Computed values

| crystal | space group | method | total spin moment [μB/formula unit] |
|---|---|---|---|
| Li2 Mo1 Nb1 O4 | P-6m2 | r2SCAN | 0.00 |